Computed values

CdI2-type GeI2 (P-3m1) by rev-vdW-DF2 → volume of the unit cell 106.9 Å³, number of atoms in the cell 3